G-phase Al12Mn / r²SCAN / ratio of the second-largest to the largest principal plasma energy 1 / flat-surface absorptance averaged over the solar spectrum 25 % / T_vis (daylight, 200 nm thick film) 0.00 % / negative of the ratio of the real to the imaginary part of the permittivity at 555 nm 0.56 / 555 nm reflectivity 75 % / reflectance contrast between polarisations at 555 nm 0 points